r2SCAN+rVV10 predicts that amorphous 71.1SiO2-11.1Al2O3-17.8TiO2 (mol%) (remark: a learned potential made the glass) has a vibrational entropy at 300 K of 1.78 k_B per atom and a zero-point energy of 97.5 meV/atom.